Compound & Space group & Method & Result \\
\hline
Cr$_{3}$BaO$_{7}$ & Pmmn & PBE+U & unit cell volume 334.2 Å³; number of formula units Z 2; volume per atom 15.19 Å³ \\
Ti$_{3}$O & P6$_{3}$22 & r2SCAN & unit cell volume (8 atoms) 109.0 Å³ \\
MgC2 & P42/mnm & MACE-MPA-0 (machine-learned potential) & unit cell volume 76.65 Å³; number of formula units Z 2; volume per atom 12.78 Å³ \\
ScZn3InO6 & R3m & PET-MAD-S 1.6+D3(BJ) (machine-learned potential) & unit cell volume (hexagonal axes, 33 atoms) 408.2 Å³ \\
In$_{2}$Ag & P6$_{3}$/mmc & optB88-vdW & unit cell volume (6 atoms) 141.0 Å³; volume per atom 23.50 Å³ \\
cubic strontium titanate & Pm$\bar{3}$m & r2SCAN & unit cell volume 59.94 Å³; number of formula units Z 1 \\
Heusler InCu$_{2}$Ti & - & LDA & unit cell volume 225.3 Å³; number of atoms in the cell 16; volume per atom 14.08 Å³ \\
RbSrCaO6I & R3 & PBEsol0 & unit cell volume (hexagonal axes, 30 atoms) 471.0 Å³ \\
Pd$_{3}$Mn$_{2}$Li & I4$_{1}$/amd & r2SCAN & unit cell volume 349.7 Å³; number of atoms in the cell 24 \\
NaTlZnS2 & C2/m & r2SCAN & unit cell volume (Z = 4) 487.4 Å³ \\
SnInTa$_{4}$C$_{2}$ & P$\bar{6}$m2 & r2SCAN & unit cell volume (8 atoms) 124.6 Å³; volume per atom 15.57 Å³ \\
MoHf$_{15}$C$_{16}$ & R$\bar{3}$m & r2SCAN & unit cell volume (hexagonal axes) 1184 Å³; number of formula units Z 3 \\
Al$_{4}$Ga$_{3}$Ba$_{2}$Si & P$\bar{4}$m2 & HSE06 & unit cell volume 224.7 Å³; number of formula units Z 1 \\
Ti$_{2}$CaSrO$_{6}$ & I$\bar{4}$2m & PET-OMat-S (machine-learned potential) & unit cell volume 237.3 Å³; number of formula units Z 2; volume per atom 11.86 Å³ \\
ReVO$_{6}$ & Pm & r2SCAN & unit cell volume 103.6 Å³; number of formula units Z 1 \\
Sc$_{4}$CP$_{2}$ & Pbam & r2SCAN & unit cell volume 250.6 Å³; number of formula units Z 2; volume per atom 17.90 Å³ \\
SrZnO$_{2}$ (strontium zinc oxide) & P3$_{1}$21 & BEEF-vdW & unit cell volume (12 atoms) 192.7 Å³ \\
Na2PbF2I4 & I4/mmm & PBEsol & unit cell volume 545.2 Å³; number of atoms in the cell 18; volume per atom 30.29 Å³ \\
rutile SnO2 & P42/mnm & MACE-MPA-0 (machine-learned potential) & unit cell volume (Z = 2) 75.20 Å³; volume per atom 12.53 Å³ \\
GaAlBP3 & Cm & PBEsol & unit cell volume (Z = 2) 204.3 Å³; volume per atom 17.03 Å³ \\
Zr$_{3}$Si$_{2}$GeN$_{8}$ & C2 & PBE & unit cell volume (28 atoms) 346.6 Å³; volume per atom 12.38 Å³ \\
HfFe4Si2 & P42/mnm & PBE & unit cell volume (14 atoms) 178.1 Å³ \\
W5Sn & Cmmm & r2SCAN & unit cell volume 198.7 Å³; number of formula units Z 2; volume per atom 16.56 Å³ \\
PdMoTi$_{4}$ & P4/mmm & r2SCAN & unit cell volume 96.02 Å³; number of formula units Z 1 \\
Zr$_{2}$MgN & R$\bar{3}$m & r2SCAN & unit cell volume (hexagonal axes) 216.5 Å³; number of formula units Z 3; volume per atom 18.04 Å³ \\
Sn$_{2}$CuAg$_{5}$ & Pm & PET-MAD-S 1.6 (machine-learned potential) & unit cell volume (Z = 1) 144.6 Å³; volume per atom 18.07 Å³ \\
PtRb$_{4}$ & Cmcm & r²SCAN+rVV10 & unit cell volume 1300 Å³; number of atoms in the cell 20; volume per atom 65.02 Å³ \\
VPd5 & Cmmm & r2SCAN & unit cell volume (Z = 2) 175.9 Å³; volume per atom 14.66 Å³ \\
CuInSiTe4 & I-4 & r2SCAN & unit cell volume 443.5 Å³; number of formula units Z 2 \\
Cu$_{2}$SeS$_{3}$ & R$\bar{3}$ & r²SCAN+rVV10 & unit cell volume (hexagonal axes) 601.9 Å³; number of atoms in the cell 36 \\
CaPdC$_{2}$O$_{6}$ & R$\bar{3}$ & r2SCAN & unit cell volume (hexagonal axes) 342.6 Å³; number of atoms in the cell 30 \\
V2Se5 & I4/mmm & PBEsol & unit cell volume 466.1 Å³; number of atoms in the cell 14 \\